* TiIrGa5 (#123): DFT-r2SCAN ε″ (interband, 0.5 eV) 46, ε″ (interband, 0.75 eV) 31, ε″ (interband, 1 eV) 25, ε″ (interband, 1.25 eV) 21, ε″ (interband, 1.5 eV) 16, ε″ (interband, 2 eV) 19
* CaMg2AgIn4 (R-3m): DFT-r2SCAN ε″ (interband, 3 eV) 9.0, ε″ (interband, 5 eV) 2.2
* D03 Fe3Ga (#225): DFT-r2SCAN ε″ (interband, 0.5 eV) 12, ε″ (interband, 0.75 eV) 12, ε″ (interband, 1 eV) 16, ε″ (interband, 1.25 eV) 15, ε″ (interband, 1.5 eV) 21, ε″ (interband, 2 eV) 19
* SrCo2Ga2 (#139): DFT-r2SCAN ε″ (interband, 3 eV) 9.0, ε″ (interband, 5 eV) 5.6
* Y4Ir2Ag (#166): DFT-r2SCAN ε″ (interband, 3 eV) 9.6, ε″ (interband, 5 eV) 10
* PdPt2Bi (#74): DFT-r2SCAN ε″ (interband, 0.5 eV) 48, ε″ (interband, 0.75 eV) 42, ε″ (interband, 1 eV) 42, ε″ (interband, 1.25 eV) 40, ε″ (interband, 1.5 eV) 36, ε″ (interband, 2 eV) 31
* TiRu4Si3 (Pmmm): DFT-r2SCAN ε″ (interband, 3 eV) 24, ε″ (interband, 5 eV) 12
* Y4Ru3Pd (#123): DFT-r2SCAN ε″ (interband, 0.5 eV) 47, ε″ (interband, 0.75 eV) 31, ε″ (interband, 1 eV) 29, ε″ (interband, 1.25 eV) 21, ε″ (interband, 1.5 eV) 17, ε″ (interband, 2 eV) 11
* HfRhSi2 (Cmcm): DFT-r2SCAN ε″ (interband, 3 eV) 13, ε″ (interband, 5 eV) 10
* TaPdPtCu (I-4m2): DFT-r2SCAN ε″ (interband, 3 eV) 23, ε″ (interband, 5 eV) 12
* Pd3Cu2Au4 (#12): DFT-r2SCAN ε″ (interband, 3 eV) 10, ε″ (interband, 5 eV) 5.0
* Pd8SnBi2 (C2/m): DFT-r2SCAN ε″ (interband, 0.5 eV) 58, ε″ (interband, 0.75 eV) 42, ε″ (interband, 1 eV) 45, ε″ (interband, 1.25 eV) 35, ε″ (interband, 1.5 eV) 27, ε″ (interband, 2 eV) 19
* Ni4GaB (#71): DFT-r2SCAN ε″ (interband, 0.5 eV) 99, ε″ (interband, 0.75 eV) 65, ε″ (interband, 1 eV) 42, ε″ (interband, 1.25 eV) 34, ε″ (interband, 1.5 eV) 25, ε″ (interband, 2 eV) 15
* Cu2Au2Bi (P4/mbm): DFT-r2SCAN ε″ (interband, 0.5 eV) 56, ε″ (interband, 0.75 eV) 48, ε″ (interband, 1 eV) 36, ε″ (interband, 1.25 eV) 32, ε″ (interband, 1.5 eV) 36, ε″ (interband, 2 eV) 23
* Ca3AuN (#62): DFT-r2SCAN ε″ (interband, 3 eV) 6.6, ε″ (interband, 5 eV) 4.5
* Sr4GaSb4 (#137): r2SCAN+rVV10 ε″ (interband, 3 eV) 9.5, ε″ (interband, 5 eV) 9.1
* ScAu7Zn5 (#44): DFT-r2SCAN ε″ (interband, 3 eV) 11, ε″ (interband, 5 eV) 4.9
* Sr2Ni2As2N (#12): DFT-r2SCAN ε″ (interband, 3 eV) 4.7, ε″ (interband, 5 eV) 6.3
* monoclinic Cu6Sn5: DFT-r2SCAN ε″ (interband, 3 eV) 8.8, ε″ (interband, 5 eV) 6.1
* MgIn3Ga3 (R-3): DFT-r2SCAN ε″ (interband, 0.5 eV) 266, ε″ (interband, 0.75 eV) 157, ε″ (interband, 1 eV) 82, ε″ (interband, 1.25 eV) 53, ε″ (interband, 1.5 eV) 37, ε″ (interband, 2 eV) 18
* Au4ZnIn (#74): DFT-r2SCAN ε″ (interband, 0.5 eV) 82, ε″ (interband, 0.75 eV) 40, ε″ (interband, 1 eV) 28, ε″ (interband, 1.25 eV) 26, ε″ (interband, 1.5 eV) 22, ε″ (interband, 2 eV) 8.2
* Mg3SnN (#221): DFT-r2SCAN ε″ (interband, 3 eV) 9.4, ε″ (interband, 5 eV) 11
* Li2SrZn2Ge2 (#166): DFT-r2SCAN ε″ (interband, 3 eV) 15, ε″ (interband, 5 eV) 7.4
* Ba2Au3Ga (#69): DFT-r2SCAN ε″ (interband, 0.5 eV) 54, ε″ (interband, 0.75 eV) 29, ε″ (interband, 1 eV) 20, ε″ (interband, 1.25 eV) 18, ε″ (interband, 1.5 eV) 19, ε″ (interband, 2 eV) 13